Th5Pt4Cd in Pbam; DFT (r2SCAN); net magnetic moment μ 0.05 μ_B/atom
La2MgMoO6 in P-1; r2SCAN+U; net magnetic moment μ 0.00 μ_B/atom
Ti4PdBi2 in I4/mcm; DFT (r2SCAN); net magnetic moment μ 0.00 μ_B/atom
Sr in Fm-3m; revPBE+D3; net magnetic moment μ 0.00 μ_B/atom
Al2SiTe in P-3m1; DFT (r2SCAN); net magnetic moment μ 0.00 μ_B/atom
AgV2(PO4)3 in R-3c; r2SCAN+U; net magnetic moment μ 0.00 μ_B/atom
CeScSi3 in Cmcm; DFT (r2SCAN); net magnetic moment μ 0.00 μ_B/atom
Pb3TiO5 in P21; DFT (r2SCAN); net magnetic moment μ 0.00 μ_B/atom